Computed values

Task: estimate the PET-OMAD-S (machine-learned potential) result for cubic In3BN4 [#215].
Answer: polycrystalline transverse sound velocity 3.528 km/s and Debye temperature ΘD from the average sound velocity 505.7 K

Q: What does r²SCAN give for Th6RuSi2 [I4/mcm]?
A: The mass density is 10.81 g/cm3, the energy relative to competing phases is 71 meV atom⁻¹, the cohesive energy per atom is 6.16 eV atom⁻¹ and the D(EF) is 0.89 per eV per atom.